DFT results

1. Sc2Zn3Sn3 (Pmmm): r²SCAN small-sphere absorption in water over the 400–700 nm range 13 μm²/μm³, small-sphere absorption in water over the 700–1350 nm range 4.1 μm²/μm³
2. Ti₂GeC (R-3m, no. 166): r²SCAN small-sphere absorption in water over the 400–700 nm range 12 μm²/μm³, small-sphere absorption in water over the 700–1350 nm range 6.1 μm²/μm³
3. Sr₃Pd₂Ag₂Ge₄ (Immm, no. 71): r²SCAN small-sphere absorption in water over the 400–700 nm range 27 μm²/μm³, small-sphere absorption in water over the 700–1350 nm range 11 μm²/μm³
4. Zr₄SiC₂S (P-6m2, no. 187): r²SCAN small-sphere absorption in water over the 400–700 nm range 17 μm²/μm³, small-sphere absorption in water over the 700–1350 nm range 5.3 μm²/μm³
5. Ba2Mg6Zn (C2/m): r²SCAN small-sphere absorption in water over the 400–700 nm range 22 μm²/μm³, small-sphere absorption in water over the 700–1350 nm range 4.4 μm²/μm³
6. TiTaCo (Fmmm): r²SCAN small-sphere absorption in water over the 400–700 nm range 12 μm²/μm³, small-sphere absorption in water over the 700–1350 nm range 3.9 μm²/μm³
7. Ce2Sb (I4/mmm): r²SCAN+rVV10 small-sphere absorption in water over the 400–700 nm range 16 μm²/μm³, small-sphere absorption in water over the 700–1350 nm range 7.6 μm²/μm³
8. Sr₂Au₄ZnSi₃ (P-4m2, no. 115): r²SCAN small-sphere absorption in water over the 400–700 nm range 23 μm²/μm³, small-sphere absorption in water over the 700–1350 nm range 6.9 μm²/μm³